Within WC, lonsdaleite Si (remark: doubtful: it includes the strain energy of another functional's geometry) is found to have a relative energy (diamond lattice taken as zero) of 10.15 meV atom⁻¹.